Simulation summary

crystal, space group, functional, result
FeCl2F, "Pnna, #52", r²SCAN+U, antiferromagnetic ordering temperature 92 K; MFA critical temperature Tc 185 K; Weiss constant θ -140 K; bandwidth of spin-wave excitations 23 meV; maximum magnon velocity 6.6 km s⁻¹; minimum spin-wave velocity 2.9 km s⁻¹
Li2TiVO4, "P2/m, #10", r2SCAN meta-GGA, antiferromagnetic ordering temperature 262 K; MFA critical temperature Tc 526 K; Weiss constant θ -403 K; bandwidth of spin-wave excitations 113 meV; maximum magnon velocity 49 km s⁻¹